Calculations on Er2O4SeSi [Pbcm] (at 300 K) with r²SCAN yield an upper cut-off frequency enclosing 50% of the integrated spectral thermal conductivity κ(ω) of 54 cm⁻¹ and an upper cut-off frequency enclosing 90% of the integrated spectral thermal conductivity κ(ω) of 269 cm⁻¹.